Simulation summary

Formula & Symmetry & System & Method & Remark & Result \\
\hline
Ta₂NbRu & P4/mmm, tetragonal & - & optPBE-vdW & - & density of electronic states g(E) within roughly 0.4 eV on either side of the Fermi level 0.596 states/eV per atom \\
W5CoRu5Pt & Imm2 & on the lattice of Nb5CoRu5Pt & DFT-LDA & - & density of electronic states g(E) within roughly 0.4 eV on either side of the Fermi level 1.044 states/eV per atom; spin polarization ratio near the Fermi energy -3.68 %; maximum local spin moment 0.826 μB \\
Nb6GeSb & P-4m2 & 2 + 2 superlattice & MS-B86bl & - & density of electronic states g(E) within roughly 0.4 eV on either side of the Fermi level 0.908 states/eV per atom \\
Ir₃Si₂ & P-3m1, trigonal & copper atom occupying an iridium lattice site (Cu_Ir) (11-fold site), 1-in-18 replacement & r²SCAN & - & density of electronic states g(E) within roughly 0.4 eV on either side of the Fermi level 0.218 states/eV per atom \\
TiTa₂VS₈ & P2/m, monoclinic & - & r2SCAN+D3(BJ) & - & density of electronic states g(E) within roughly 0.4 eV on either side of the Fermi level 0.411 states/eV per atom; spin polarization ratio near the Fermi energy 32.38 %; maximum local spin moment 1.589 μB \\
Ba3InO & Pm-3m & N substituting for O, 25% N & GGA-PBEsol & - & density of electronic states g(E) within roughly 0.4 eV on either side of the Fermi level 0.781 states/eV per atom \\
Cu₄Te₂S & P2₁/m, monoclinic & neutral nitrogen interstitial defect (Nᵢ), 28-atom supercell & GGA-PBEsol & - & density of electronic states g(E) within roughly 0.4 eV on either side of the Fermi level 0.450 states/eV per atom \\
BaPtIn₅ & P4/mmm, tetragonal & - & GGA-PBEsol & - & density of electronic states g(E) within roughly 0.4 eV on either side of the Fermi level 0.360 states/eV per atom \\
RhPt3 & I4/mmm & - & HSE & - & density of electronic states g(E) within roughly 0.4 eV on either side of the Fermi level 1.244 states/eV per atom \\
Ti2Zn3Rh3 & R-3m & 1 + 1 superlattice & GGA-PBEsol & - & density of electronic states g(E) within roughly 0.4 eV on either side of the Fermi level 0.849 states/eV per atom \\
SnGe9 & Imm2 & - & r²SCAN & - & density of electronic states g(E) within roughly 0.4 eV on either side of the Fermi level 0.028 states/eV per atom \\
AuAg₅Zn₆ & P-1, triclinic & neutral silver monovacancy (V_Ag) (site 1 of 3), 24-atom supercell & GGA-PBEsol & doubtful: the k-mesh, or the interpolation on it, may be too coarse & density of electronic states g(E) within roughly 0.4 eV on either side of the Fermi level 0.265 states/eV per atom \\
CaYPt₂ & P4/mmm, tetragonal & neutral platinum antisite on the yttrium site (Pt_Y), 32-atom supercell & r²SCAN & - & density of electronic states g(E) within roughly 0.4 eV on either side of the Fermi level 0.363 states/eV per atom \\
Ti6PtSn2 & P-62m & neutral Sn vacancy, 27-atom cell & HLE17 & - & density of electronic states g(E) within roughly 0.4 eV on either side of the Fermi level 1.474 states/eV per atom \\
Mn₂IrN & P-6m2, hexagonal & cobalt atom occupying a manganese lattice site (Co_Mn), 1-in-18 replacement & r²SCAN & - & density of electronic states g(E) within roughly 0.4 eV on either side of the Fermi level 1.005 states/eV per atom \\
Ti₄InGeN₂ & P-6m2, hexagonal & sulfur atom occupying a nitrogen lattice site (S_N), 1-in-8 replacement & r2SCAN+rVV10 & - & density of electronic states g(E) within roughly 0.4 eV on either side of the Fermi level 0.574 states/eV per atom \\